{"compound": "Bi₄Te₃S₃", "space_group": "Pmn2₁", "method": "rVV10", "average electron effective mass [mₑ]": 0.30}
{"compound": "Cu₄Sr₃Sb₄", "space_group": "Immm", "method": "r²SCAN", "DOS at EF with SOC [per eV per atom]": 0.14}
{"compound": "Mo2IrB2", "space_group": "Immm", "method": "r²SCAN", "CIELAB lightness L*": 82, "CIELAB a*": -2, "CIE b*": 3, "CIELAB chroma C*": 4}
{"compound": "Cr₂VGe", "space_group": "P4₂/mmc", "method": "r²SCAN", "Ge 4p PDOS per atom integrated over occupied states": 3.2, "occupied Ge 4p band centre relative to EF [eV]": -4.13}
{"compound": "BiOI/HfS₂ van der Waals heterostructure", "method": "r2SCAN+rVV10", "areal binding energy [meV/Å²]": 12.43, "interlayer distance [Å]": 3.547, "potential step due to the interface dipole [eV]": -0.086}
{"compound": "Ti4CoNiAl5", "space_group": "Pm", "method": "HSE", "atomic volume [Å³ per atom]": 15.2}
{"compound": "La5Sb2Te", "space_group": "P4/mmm", "method": "r²SCAN", "ρ_calc [g cm⁻³]": 6.57, "decomposition energy (negative if stable) [meV per atom]": 25, "E_coh [eV atom⁻¹]": 4.62, "D(EF) [per eV per atom]": 0.72}
{"compound": "Sr2Mn(BO3)2", "space_group": "C2/m", "method": "r2SCAN+U", "constant-volume specific heat (Cv, 298 K) [J/g·K]": 0.547}
{"compound": "Ta(110) on TiO2-ended SrTiO3(001) (cubic perovskite structure)", "method": "r2SCAN+rVV10 with HSE06 band edges", "barrier height ΦBn [eV]": 0.0743}
{"compound": "Mg₃Ca", "space_group": "Fm-3m", "method": "r²SCAN", "PDOS(EF) of calcium 3d orbitals per eV per atom of Ca": 0.83}
{"compound": "Pd₂S₃", "space_group": "Pmmn", "method": "HSE", "calculated direct gap Eg^dir [eV]": 1.19}
{"compound": "beta-FeB", "system": "V_{B} migration, path: the easiest that leads in all three directions", "method": "r2SCAN on a learned potential's paths", "migration energy for three-dimensional diffusion [eV]": 2.53}
{"compound": "CaV4O9", "space_group": "P4/n", "method": "r2SCAN+U", "mh* (ab plane) [mₑ]": 11}
{"compound": "Sc2TiRh5B2", "space_group": "P4/mbm", "system": "electrons", "method": "r2SCAN+SOC", "remark": "The undoped crystal's own electrons and holes change the coefficient by 10 μV/K or more up to 10²¹ per cm³ at 300 K, up to 10²¹ at 600 K and up to 10²¹ at 900 K, and the second set's often at heavier doping and lower temperature too. Those values hang on the overlap, and on giving electrons and holes the same relaxation time. r2SCAN can close a real gap", "300 K Seebeck coefficient when doped to 1e+18 carriers per cubic centimeter [uV/K]": -6, "300 K Seebeck coefficient when doped to 1e+19 carriers per cubic centimeter [uV/K]": -6, "300 K Seebeck coefficient when doped to 1e+20 carriers per cubic centimeter [uV/K]": -6, "300 K Seebeck coefficient when doped to 1e+21 carriers per cubic centimeter [uV/K]": -6}
{"compound": "Zn₂Pd₂Zr₂Mg", "space_group": "C2/m", "method": "r²SCAN", "density of states at the Fermi energy [per eV per atom]": 0.57}
{"compound": "MgBi₂F₁₂", "space_group": "P-1", "method": "r2SCAN+rVV10", "average frequency weighted by the Bi partial VDOS [1/cm]": 152, "average frequency weighted by the Mg partial VDOS [1/cm]": 328, "average frequency weighted by the F partial VDOS [1/cm]": 300}
{"compound": "TaLaBa₂O₆", "space_group": "C2/m", "method": "r²SCAN", "calculated VBM–CBM gap [eV]": 4.11}
{"compound": "scheelite-type ScVO4", "space_group": "I41/a", "experimental value": "ScVO4 (I41/amd): density = 3600 kg/m³", "method": "r²SCAN", "energy above hull (E_hull) [meV per atom]": 24, "E_coh [eV atom⁻¹]": 6.46, "ρ_calc [g cm⁻³]": 4.25}
{"compound": "RuScY", "space_group": "P-62m", "method": "r²SCAN", "PDOS(EF) of yttrium 4d orbitals per eV per atom of Y": 0.17, "PDOS(EF) of scandium 3d orbitals per eV per atom of Sc": 0.26, "PDOS(EF) of ruthenium 4d orbitals per eV per atom of Ru": 0.12}
{"compound": "CaNbO4", "space_group": "P-1", "system": "electrons", "method": "HSE06+SOC", "900 K Seebeck coefficient when doped to 1e+18 carriers per cubic centimeter [uV/K]": -796, "900 K Seebeck coefficient when doped to 1e+19 carriers per cubic centimeter [uV/K]": -598, "900 K Seebeck coefficient when doped to 1e+20 carriers per cubic centimeter [uV/K]": -400, "900 K Seebeck coefficient when doped to 1e+21 carriers per cubic centimeter [uV/K]": -204}
{"compound": "Y₂BaSi₂O₇F₂", "space_group": "P-1", "system": "absolute temperature 300 K", "method": "r²SCAN", "phononic part of the thermal conductivity [W m⁻¹ K⁻¹]": 3.0, "monoisotopic lattice thermal conductivity [W m⁻¹ K⁻¹]": 3.0, "polycrystalline lattice thermal conductivity (100 nm grain size) [W m⁻¹ K⁻¹]": 2.2, "lattice heat diffusivity [mm²/s]": 1.3, "isochoric heat capacity Cv [MJ/(m³ K)]": 2.27, "heat-capacity-weighted anharmonic linewidth (% of frequency)": 2.0}
{"compound": "NbMoSi4", "space_group": "P4/mmm", "method": "r²SCAN", "shear modulus μ [GPa]": 168, "Young's modulus [GPa]": 394}
{"compound": "Li₆SbAs", "space_group": "P4/nmm", "system": "2/2 superlattice", "method": "r²SCAN", "average electron effective mass [mₑ]": 0.39}
{"compound": "Zn₂Au₅Pd₄", "space_group": "P2/m", "method": "r²SCAN", "real relative permittivity (n² − k²) at 633 nm": -5.9, "imaginary part of the dielectric function at 633 nm": 16}
{"compound": "Sb₂SeS₂", "space_group": "Pnma", "system": "mobile holes (h⁺)", "method": "HSE06+SOC", "600 K Seebeck coefficient when doped to 1e+18 carriers per cubic centimeter [uV/K]": 479, "600 K Seebeck coefficient when doped to 1e+19 carriers per cubic centimeter [uV/K]": 289, "600 K Seebeck coefficient when doped to 1e+20 carriers per cubic centimeter [uV/K]": 139, "600 K Seebeck coefficient when doped to 1e+21 carriers per cubic centimeter [uV/K]": 77}
{"compound": "Sn₃BaO₄", "space_group": "P-62c", "system": "mobile holes (h⁺)", "method": "r2SCAN+SOC", "300 K Seebeck coefficient when doped to 1e+18 carriers per cubic centimeter [uV/K]": 567, "300 K Seebeck coefficient when doped to 1e+19 carriers per cubic centimeter [uV/K]": 369, "300 K Seebeck coefficient when doped to 1e+20 carriers per cubic centimeter [uV/K]": 180, "300 K Seebeck coefficient when doped to 1e+21 carriers per cubic centimeter [uV/K]": 48}
{"compound": "InTeBr", "space_group": "P21/c", "method": "r2SCAN+rVV10", "mh* (DOS) [mₑ]": 1.0, "effective density of states in the valence band at 300 K [cm^-3]": 2.6e+19, "splitting of the top two valence bands [eV]": 0.24}
{"compound": "ZnPbTl₂F₆", "space_group": "R-3", "method": "r²SCAN", "average electron effective mass [mₑ]": 0.90}
{"compound": "MnV2O4", "space_group": "Fd-3m", "method": "GGA-PBEsol", "elastic stiffness constant C33 [GPa]": 233, "elastic stiffness constant C44 [GPa]": 34.9, "elastic stiffness constant C66 [GPa]": 34.9}
{"compound": "Pt₅GeSb", "space_group": "P4/mmm", "method": "r²SCAN", "CIELAB lightness L*": 82, "CIELAB a*": -1, "CIE b*": 1, "CIELAB chroma C*": 1}
{"compound": "Sn₃Ni₁₂Fe", "space_group": "P4/mmm", "method": "r²SCAN", "PDOS(EF) of iron 3d orbitals per eV per atom of Fe": 0.11, "PDOS(EF) of nickel 3d orbitals per eV per atom of Ni": 0.52, "PDOS(EF) of tin 5s orbitals per eV per atom of Sn": 0.032, "PDOS(EF) of tin 5p orbitals per eV per atom of Sn": 0.13}
{"compound": "Na2In2SeS3", "space_group": "C2", "method": "r2SCAN+rVV10", "enthalpy of formation [eV atom⁻¹]": -1.03}